First-principles data

Q: What does r2SCAN meta-GGA give for Na2MgSnSi4O12 (C2)?
A: The ρ_calc is 3.71 g/cm³, the formation energy ΔEcp relative to the most competing phases is -23 meV atom⁻¹ and the E_coh is 5.75 eV/atom.

Q: What does r²SCAN+rVV10 give for glassy Al0.53Y0.47O0.83N0.447 (remark: a learned potential made the glass)?
A: The volumetric mass density is 4.182 g/cm³, the elastic modulus is 131 GPa, the cation coordination number (mean) is 4.98, the mean bond distance is 2.111 Å and the formation energy per atom is -2.77 eV/atom.

Q: What does HSE06 hybrid DFT give for triclinic Mg4ZrTi3O12 (P-1, #2)?
A: The ρ_calc is 4.281 g/cm³, the average nearest-neighbour interatomic distance is 1.967 Å, the length of lattice vector a is 5.098 Å, the lattice parameter b is 5.306 Å, the cell length c is 7.518 Å and the average distance d_avg from Ti to the 6 nearest atoms is 1.957 Å.

Task: estimate the r²SCAN+rVV10 result for tetragonal LaVS4 (I41/acd, #142).
Answer: ρ_calc 3.48 g/cm³, formation energy ΔEcp relative to the most competing phases 64 meV atom⁻¹ and E_coh 5.14 eV/atom

Task: estimate the r2SCAN meta-GGA result for orthorhombic Mg6Ge2Si (Immm, #71).
Answer: ρ_calc 2.76 g/cm³, formation energy ΔEcp relative to the most competing phases 0 meV atom⁻¹ and E_coh 2.83 eV/atom

Q: What does r²SCAN+rVV10 give for glassy 68.2HfO2-17.6Ta2O5-14.1SiO2 (mol%) (remark: a learned potential made the glass)?
A: The density d is 7.92 g/cm³.

Q: What does r²SCAN+rVV10 give for glassy Ge25Ga12Se63 (remark: a learned potential made the glass)?
A: The density d is 4.44 g/cm³.

Task: estimate the HSE06 hybrid DFT result for tetragonal CsRb2MnO4 (I-4, #82).
Answer: ρ_calc 3.724 g/cm³, average nearest-neighbour interatomic distance 2.127 Å, length of lattice vector a 5.857 Å, cell length c 10.99 Å and average distance from the Mn site to its 4 nearest neighbors 1.692 Å

Task: estimate the r2SCAN meta-GGA result for Pa3Rh3Sb4 (I-43d).
Answer: ρ_calc 11.15 g/cm³, formation energy ΔEcp relative to the most competing phases -123 meV atom⁻¹ and E_coh 5.51 eV/atom

Task: estimate the r2SCAN meta-GGA result for monoclinic InMoO3 (Pc, #7).
Answer: ρ_calc 6.16 g/cm³, formation energy ΔEcp relative to the most competing phases 35 meV atom⁻¹, E_coh 5.16 eV/atom and density of states at the Fermi level 0.10 per eV per atom

Q: What does r²SCAN+U give for MnHfTaO6 (P42nm)?
A: The ρ_calc is 8.07 g/cm³.

Task: estimate the r2SCAN meta-GGA result for tetragonal Mg2VO4 (I41/amd, #141).
Answer: ρ_calc 3.77 g/cm³, formation energy ΔEcp relative to the most competing phases 45 meV atom⁻¹ and E_coh 5.59 eV/atom
As measured, Mg2VO4 (spinel, Fd-3m) has a density of 3.66 g/cm³ (X-ray density).

Task: estimate the r2SCAN meta-GGA result for monoclinic Pb8Zr5Ti3O24 (Pm, #6).
Answer: ρ_calc 7.85 g/cm³

Q: What does r²SCAN+rVV10 give for glassy 92.5HfO2-7.5La2O3 (mol%) (remark: a learned potential made the glass)?
A: The density d is 8.98 g/cm³.

Task: estimate the HSE06 hybrid DFT result for trigonal Ca3SrTa2O9 (P-3m1, #164).
Answer: ρ_calc 5.265 g/cm³, average nearest-neighbour interatomic distance 2.088 Å, length of lattice vector a 5.663 Å, cell length c 8.105 Å and average distance from the Ca site to its first coordination shell 2.752 Å

Task: estimate the r2SCAN meta-GGA result for rhombohedral Ba6Nb3Mo4O21 (R-3, #148).
Answer: ρ_calc 6.51 g/cm³, formation energy ΔEcp relative to the most competing phases 26 meV atom⁻¹ and E_coh 6.18 eV/atom

Task: estimate the r²SCAN+rVV10 result for CuAgBi (P1).
Answer: ρ_calc 9.73 g/cm³, formation energy ΔEcp relative to the most competing phases 55 meV atom⁻¹, E_coh 3.23 eV/atom and density of states at the Fermi level 0.25 per eV per atom

Q: What does HSE06 hybrid DFT give for Cs3KAg2As2 (Pm)?
A: The ρ_calc is 4.612 g/cm³, the average nearest-neighbour interatomic distance is 3.111 Å, the length of lattice vector a is 6.721 Å, the lattice parameter b is 6.414 Å, the cell length c is 6.993 Å and the cell angle beta (conventional cell) is 106.3 °.

Q: What does HSE06 hybrid DFT give for SrCaSe4 (C2)?
A: The ρ_calc is 4.426 g/cm³, the average nearest-neighbour interatomic distance is 2.633 Å, the average distance d_avg from Sr to the 8 nearest atoms is 3.190 Å and the average distance d_avg from Ca to the 8 nearest atoms is 3.084 Å.

Task: estimate the r²SCAN+rVV10 result for glassy 79.5SiO2-17.5B2O3-3Al2O3 (mol%) (remark: a learned potential made the glass).
Answer: volumetric mass density 2.149 g/cm³, elastic modulus 49.155 GPa, cation coordination number (mean) 3.711, mean bond distance 1.564 Å and formation energy per atom -2.867 eV/atom

Task: estimate the r2SCAN meta-GGA result for cubic Ti2MoCu (Fm-3m, #225).
Answer: ρ_calc 7.12 g/cm³, formation energy ΔEcp relative to the most competing phases 23 meV atom⁻¹, E_coh 4.84 eV/atom and density of states at the Fermi level 0.77 per eV per atom

Q: What does r2SCAN meta-GGA give for tetragonal CuMgZn2S4 (I-42m, #121)?
A: The ρ_calc is 3.63 g/cm³.

Q: What does r²SCAN+rVV10 give for glassy As17Ge14Se57Te12 (remark: a learned potential made the glass)?
A: The density d is 4.53 g/cm³.

Q: What does r²SCAN+rVV10 give for glassy 44.5Al2O3-29.7SiO2-11.7Lu2O3-14.1BaO (mol%) (remark: a learned potential made the glass)?
A: The volumetric mass density is 4.200 g/cm³, the elastic modulus is 102.754 GPa, the cation coordination number (mean) is 4.897, the mean bond distance is 2.018 Å and the formation energy per atom is -3.271 eV/atom.

Q: What does a learned potential give for melt-quenched amorphous Si30.1Sr7.5O51.8N10.6?
A: The volumetric mass density is 2.884 g/cm³, the atomic number density ρ0 is 70.001 atoms/nm³ and the mean coordination number (CN) of cations is 4.557.

Task: estimate the r2SCAN meta-GGA result for SrCa5Pt3Li3 (Cm).
Answer: ρ_calc 4.347 g/cm³, average nearest-neighbour interatomic distance 2.765 Å, length of lattice vector a 7.412 Å, lattice parameter b 12.82 Å, cell length c 7.608 Å and cell angle beta (conventional cell) 109.1 °

Q: What does r2SCAN meta-GGA give for SrAl4O7 (C2/c)?
A: The ρ_calc is 3.25 g/cm³, the formation energy ΔEcp relative to the most competing phases is 13 meV atom⁻¹ and the E_coh is 6.32 eV/atom.
In the lab, SrAl4O7 (β, orthorhombic, Cmme) shows a density of 4.84 g/cm³ (single crystal, X-ray density, phase prepared at high pressure).

Q: What does r2SCAN meta-GGA give for Ca2PdRh (Fm-3m)?
A: The ρ_calc is 5.902 g/cm³, the average nearest-neighbour interatomic distance is 2.980 Å, the length of lattice vector a is 6.881 Å and the average distance from the Rh site to its 8 nearest neighbors is 2.980 Å.

Task: estimate the r2SCAN meta-GGA result for Mn3CuAl4 (Pmmm).
Answer: ρ_calc 5.17 g/cm³, formation energy ΔEcp relative to the most competing phases 17 meV atom⁻¹, E_coh 3.78 eV/atom and density of states at the Fermi level 0.34 per eV per atom

Q: What does r2SCAN meta-GGA give for orthorhombic Mn5Al2Si3 (Cmmm, #65)?
A: The ρ_calc is 5.43 g/cm³, the formation energy ΔEcp relative to the most competing phases is 62 meV atom⁻¹, the E_coh is 4.02 eV/atom and the density of states at the Fermi level is 0.53 per eV per atom.

Task: estimate the r²SCAN+rVV10 result for tetragonal Au2MoO4(CO2) (I4/mcm, #140).
Answer: ρ_calc 6.45 g/cm³, formation energy ΔEcp relative to the most competing phases 344 meV atom⁻¹, E_coh 4.78 eV/atom and density of states at the Fermi level 0.14 per eV per atom

Q: What does r²SCAN+rVV10 give for K2Pt7In2Sn6 (P-3m1)?
A: The ρ_calc is 9.59 g/cm³, the formation energy ΔEcp relative to the most competing phases is 65 meV atom⁻¹, the E_coh is 4.66 eV/atom and the density of states at the Fermi level is 0.42 per eV per atom.